{"formula": "Cr2Rh3Pt4", "sg": "C2/m", "xc": "DFT-r2SCAN", "net magnetic moment μ [Bohr magnetons per atom]": 0.00}